Calculations on Sr2BiZnO5 in Cmc21 with r2SCAN meta-GGA yield an interband part of Im ε(ω) at a photon energy of 0.5 eV of 0.01, an interband part of Im ε(ω) at a photon energy of 0.75 eV of 0.00, an interband part of Im ε(ω) at a photon energy of 1 eV of 0.00, an interband part of Im ε(ω) at a photon energy of 1.25 eV of 0.01, an interband part of Im ε(ω) at a photon energy of 1.5 eV of 0.36 and an interband part of Im ε(ω) at a photon energy of 2 eV of 1.4.

With r2SCAN meta-GGA, we obtain for Ir2ZnSn in I4/mmm an interband part of Im ε(ω) at a photon energy of 0.5 eV of 22, an interband part of Im ε(ω) at a photon energy of 0.75 eV of 19, an interband part of Im ε(ω) at a photon energy of 1 eV of 13, an interband part of Im ε(ω) at a photon energy of 1.25 eV of 10, an interband part of Im ε(ω) at a photon energy of 1.5 eV of 10 and an interband part of Im ε(ω) at a photon energy of 2 eV of 12.

Calculations on Sr2CuRhO6 in I4/m with r2SCAN meta-GGA yield an interband part of Im ε(ω) at a photon energy of 0.5 eV of 17, an interband part of Im ε(ω) at a photon energy of 0.75 eV of 13, an interband part of Im ε(ω) at a photon energy of 1 eV of 14, an interband part of Im ε(ω) at a photon energy of 1.25 eV of 10, an interband part of Im ε(ω) at a photon energy of 1.5 eV of 12 and an interband part of Im ε(ω) at a photon energy of 2 eV of 9.3.

With r2SCAN meta-GGA, we obtain for Ag2AuGe in C2/c, monoclinic an interband part of Im ε(ω) at a photon energy of 0.5 eV of 69, an interband part of Im ε(ω) at a photon energy of 0.75 eV of 56, an interband part of Im ε(ω) at a photon energy of 1 eV of 43, an interband part of Im ε(ω) at a photon energy of 1.25 eV of 29, an interband part of Im ε(ω) at a photon energy of 1.5 eV of 23 and an interband part of Im ε(ω) at a photon energy of 2 eV of 15.

Calculations on Sc2SiS in Cmcm, orthorhombic with r2SCAN meta-GGA yield an interband part of Im ε(ω) at a photon energy of 0.5 eV of 54, an interband part of Im ε(ω) at a photon energy of 0.75 eV of 29, an interband part of Im ε(ω) at a photon energy of 1 eV of 19, an interband part of Im ε(ω) at a photon energy of 1.25 eV of 14, an interband part of Im ε(ω) at a photon energy of 1.5 eV of 11 and an interband part of Im ε(ω) at a photon energy of 2 eV of 12.

With r2SCAN meta-GGA, we obtain for Zr4CoP in P4/mcc an interband part of Im ε(ω) at a photon energy of 3 eV of 16 and an interband part of Im ε(ω) at a photon energy of 5 eV of 9.5.

Calculations on SnIrTe4 in C2/m, monoclinic with r²SCAN+rVV10 yield an interband part of Im ε(ω) at a photon energy of 0.5 eV of 26, an interband part of Im ε(ω) at a photon energy of 0.75 eV of 19, an interband part of Im ε(ω) at a photon energy of 1 eV of 17, an interband part of Im ε(ω) at a photon energy of 1.25 eV of 20, an interband part of Im ε(ω) at a photon energy of 1.5 eV of 26 and an interband part of Im ε(ω) at a photon energy of 2 eV of 23.

With r2SCAN meta-GGA, we obtain for SmIr2Ge2 in P4/nmm an interband part of Im ε(ω) at a photon energy of 3 eV of 11 and an interband part of Im ε(ω) at a photon energy of 5 eV of 8.6.

With r2SCAN meta-GGA, we obtain for Li3La2AlSn4 in P-4m2, tetragonal an interband part of Im ε(ω) at a photon energy of 0.5 eV of 46, an interband part of Im ε(ω) at a photon energy of 0.75 eV of 21, an interband part of Im ε(ω) at a photon energy of 1 eV of 17, an interband part of Im ε(ω) at a photon energy of 1.25 eV of 15, an interband part of Im ε(ω) at a photon energy of 1.5 eV of 17 and an interband part of Im ε(ω) at a photon energy of 2 eV of 21.

With r²SCAN+rVV10, we obtain for La4ON2 in R-3m, rhombohedral an interband part of Im ε(ω) at a photon energy of 0.5 eV of 44, an interband part of Im ε(ω) at a photon energy of 0.75 eV of 43, an interband part of Im ε(ω) at a photon energy of 1 eV of 25, an interband part of Im ε(ω) at a photon energy of 1.25 eV of 17, an interband part of Im ε(ω) at a photon energy of 1.5 eV of 8.5 and an interband part of Im ε(ω) at a photon energy of 2 eV of 4.0.

With r2SCAN meta-GGA, we obtain for Cu9Ag in Cmmm, orthorhombic an interband part of Im ε(ω) at a photon energy of 0.5 eV of 14, an interband part of Im ε(ω) at a photon energy of 0.75 eV of 3.3, an interband part of Im ε(ω) at a photon energy of 1 eV of 1.3, an interband part of Im ε(ω) at a photon energy of 1.25 eV of 0.60, an interband part of Im ε(ω) at a photon energy of 1.5 eV of 0.37 and an interband part of Im ε(ω) at a photon energy of 2 eV of 7.3.

With r2SCAN meta-GGA, we obtain for SmNiGe3 in Cmmm, orthorhombic an interband part of Im ε(ω) at a photon energy of 0.5 eV of 31, an interband part of Im ε(ω) at a photon energy of 0.75 eV of 27, an interband part of Im ε(ω) at a photon energy of 1 eV of 22, an interband part of Im ε(ω) at a photon energy of 1.25 eV of 27, an interband part of Im ε(ω) at a photon energy of 1.5 eV of 24 and an interband part of Im ε(ω) at a photon energy of 2 eV of 21.

Calculations on MgWPd6 in P4/mmm, tetragonal with r2SCAN meta-GGA yield an interband part of Im ε(ω) at a photon energy of 0.5 eV of 31, an interband part of Im ε(ω) at a photon energy of 0.75 eV of 41, an interband part of Im ε(ω) at a photon energy of 1 eV of 62, an interband part of Im ε(ω) at a photon energy of 1.25 eV of 52, an interband part of Im ε(ω) at a photon energy of 1.5 eV of 42 and an interband part of Im ε(ω) at a photon energy of 2 eV of 35.

With r2SCAN meta-GGA, we obtain for FeCo2Zn in P4/mmm an interband part of Im ε(ω) at a photon energy of 3 eV of 15 and an interband part of Im ε(ω) at a photon energy of 5 eV of 5.0.

Calculations on Gd2Sc2Ge2O in I4/mmm with r2SCAN meta-GGA yield an interband part of Im ε(ω) at a photon energy of 0.5 eV of 31, an interband part of Im ε(ω) at a photon energy of 0.75 eV of 23, an interband part of Im ε(ω) at a photon energy of 1 eV of 17, an interband part of Im ε(ω) at a photon energy of 1.25 eV of 14, an interband part of Im ε(ω) at a photon energy of 1.5 eV of 15 and an interband part of Im ε(ω) at a photon energy of 2 eV of 16.

With r2SCAN meta-GGA, we obtain for MgGa5 in Cmmm an interband part of Im ε(ω) at a photon energy of 3 eV of 6.1 and an interband part of Im ε(ω) at a photon energy of 5 eV of 1.2.

Calculations on Mg8Ni in I4/mmm, tetragonal with r2SCAN meta-GGA yield an interband part of Im ε(ω) at a photon energy of 3 eV of 5.8 and an interband part of Im ε(ω) at a photon energy of 5 eV of 1.3.

With r2SCAN meta-GGA, we obtain for niobium indium carbide in R3m, rhombohedral an interband part of Im ε(ω) at a photon energy of 3 eV of 19 and an interband part of Im ε(ω) at a photon energy of 5 eV of 15.

Calculations on Zr4SiC2Sb in P-6m2 with r2SCAN meta-GGA yield an interband part of Im ε(ω) at a photon energy of 3 eV of 14 and an interband part of Im ε(ω) at a photon energy of 5 eV of 8.8.

Calculations on Sr2Pd3CuAl4 in P-4m2, tetragonal with r2SCAN meta-GGA yield an interband part of Im ε(ω) at a photon energy of 0.5 eV of 101, an interband part of Im ε(ω) at a photon energy of 0.75 eV of 53, an interband part of Im ε(ω) at a photon energy of 1 eV of 35, an interband part of Im ε(ω) at a photon energy of 1.25 eV of 27, an interband part of Im ε(ω) at a photon energy of 1.5 eV of 17 and an interband part of Im ε(ω) at a photon energy of 2 eV of 12.

With r2SCAN meta-GGA, we obtain for BaPdAsO6 in P312 an interband part of Im ε(ω) at a photon energy of 3 eV of 3.8 and an interband part of Im ε(ω) at a photon energy of 5 eV of 2.6.

With r2SCAN meta-GGA, we obtain for VNi2P2 in P-3m1, trigonal an interband part of Im ε(ω) at a photon energy of 3 eV of 14 and an interband part of Im ε(ω) at a photon energy of 5 eV of 8.2.

Calculations on SrRh4Zn8 in I4/mmm, tetragonal with r2SCAN meta-GGA yield an interband part of Im ε(ω) at a photon energy of 3 eV of 11 and an interband part of Im ε(ω) at a photon energy of 5 eV of 5.9.

Calculations on Ca8CuSn2 in C2/m, monoclinic with r2SCAN meta-GGA yield an interband part of Im ε(ω) at a photon energy of 0.5 eV of 35, an interband part of Im ε(ω) at a photon energy of 0.75 eV of 27, an interband part of Im ε(ω) at a photon energy of 1 eV of 26, an interband part of Im ε(ω) at a photon energy of 1.25 eV of 22, an interband part of Im ε(ω) at a photon energy of 1.5 eV of 14 and an interband part of Im ε(ω) at a photon energy of 2 eV of 13.